Simulation summary

[BEEF-vdW] La2PtTe in No. 166: atomic volume = 32 Å³/atom
[DFT (r2SCAN)] Zr5Zn4 in No. 193: K0 = 103 GPa